DFT results

According to r2SCAN+rVV10, rhombohedral lithium zirconium chloride (Li₂ZrCl₆) (R-3, No. 148) has a NN Zr–Cl separation of 2.48 Å and a NN Li–Cl separation of 2.55 Å.

At the DFT (r2SCAN) level, rhombohedral K₃Pt₂O₆ (R-3, No. 148) shows a NN Pt–O separation of 2.01 Å and a NN K–O separation of 2.65 Å.

According to r2SCAN+rVV10, orthorhombic Cs₂Cu₂ZrTe₄ (C222, No. 21) has a NN Cu–Te separation of 2.66 Å, a NN Zr–Te separation of 2.73 Å and a NN Cs–Te separation of 3.85 Å.

According to DFT (r2SCAN), cubic LiNi₄Cd (F-43m, No. 216) has a nearest-neighbour Ni–Ni distance of 2.37 Å, a NN Li–Ni separation of 2.78 Å and a NN Ni–Cd separation of 2.78 Å.

According to DFT (r2SCAN), orthorhombic Zr₂Fe₂Al (Immm, No. 71) has a nearest-neighbour Fe–Fe distance of 2.26 Å, a NN Fe–Al separation of 2.52 Å and a NN Zr–Fe separation of 2.78 Å.

At the DFT (r2SCAN) level, cubic K₄NaCd₃F₁₂ (Im-3m, No. 229) shows a NN Cd–F separation of 2.12 Å, a NN Na–F separation of 2.22 Å and a NN K–F separation of 3.07 Å.

At the DFT (r2SCAN) level, Na3Mg2US6 (C2/m) shows a NN U–S separation of 2.63 Å, a NN Mg–S separation of 2.64 Å and a NN Na–S separation of 2.87 Å.

According to r2SCAN+rVV10, trigonal Fr₂RbBr₃ (P-3m1, No. 164) has a NN Rb–Br separation of 3.46 Å and a NN Fr–Br separation of 3.67 Å.

At the r2SCAN+rVV10 level, monoclinic Zr₂SbSe₆ (C2/m, No. 12) shows a NN Zr–Se separation of 2.67 Å and a NN Sb–Se separation of 2.75 Å.

According to r2SCAN+U+rVV10, orthorhombic PbCoBr₄ (Cmcm, No. 63) has a NN Co–Br separation of 2.39 Å and a NN Pb–Br separation of 2.99 Å.

According to DFT (r2SCAN), orthorhombic Sr₇HfN₆ (Pbcn, No. 60) has a NN Hf–N separation of 2.05 Å and a NN Sr–N separation of 2.49 Å.

At the DFT (r2SCAN) level, Eu3P3N7 (P2/c) shows a NN P–N separation of 1.59 Å and a NN Eu–N separation of 2.46 Å.

According to DFT (r2SCAN), tetragonal Ag₅AlF₈ (I-4, No. 82) has a NN Al–F separation of 1.71 Å and a NN Ag–F separation of 2.25 Å.

According to DFT (r2SCAN), orthorhombic TiV₂Ga (Ama2, No. 40) has a NN Ti–V separation of 2.44 Å, a nearest-neighbour V–V distance of 2.44 Å and a NN V–Ga separation of 2.72 Å.

At the DFT (r2SCAN) level, Nb2Pt3S8 (Pbam) shows a NN Pt–S separation of 2.32 Å and a NN Nb–S separation of 2.46 Å.

At the r2SCAN+U level, RbMoF4 (P21/c) shows a NN Mo–F separation of 2.03 Å and a NN Rb–F separation of 2.76 Å.

According to DFT (r2SCAN), monoclinic Mo₂O₃(PO₄)₂ (P2₁/m, No. 11) has a NN P–O separation of 1.49 Å and a NN Mo–O separation of 1.65 Å.

According to DFT (r2SCAN), monoclinic Rb₂GaPu₃O₁₂ (C2/m, No. 12) has a NN Pu–O separation of 1.88 Å, a NN Ga–O separation of 1.92 Å and a NN Rb–O separation of 3.24 Å.

At the DFT (r2SCAN) level, cubic SrPd₃Rh₄O₁₂ (Im-3, No. 204) shows a NN Pd–O separation of 1.99 Å, a NN Rh–O separation of 2.01 Å and a NN Sr–O separation of 2.67 Å.

At the DFT (r2SCAN) level, monoclinic CuAs₂O₆ (C2/m, No. 12) shows a NN As–O separation of 1.80 Å and a NN Cu–O separation of 2.03 Å.

At the DFT (r2SCAN) level, tetragonal Ca₅Rh₂Sn (I4/mcm, No. 140) shows a nearest-neighbour Rh–Rh distance of 2.62 Å, a NN Ca–Rh separation of 2.94 Å and a NN Ca–Sn separation of 3.34 Å.

According to r2SCAN+rVV10, monoclinic Ca₂AgSb₂ (C2/m, No. 12) has a NN Ag–Sb separation of 2.76 Å, a NN Ca–Sb separation of 3.08 Å and a NN Ca–Ag separation of 3.14 Å.

At the DFT (r2SCAN) level, cubic ScCo₄Al (F-43m, No. 216) shows a nearest-neighbour Co–Co distance of 2.39 Å, a NN Co–Al separation of 2.81 Å and a NN Sc–Co separation of 2.81 Å.

According to r2SCAN+U, orthorhombic SrCdMn₂F₈ (Cmmm, No. 65) has a NN Mn–F separation of 2.08 Å, a NN Cd–F separation of 2.22 Å and a NN Sr–F separation of 2.37 Å.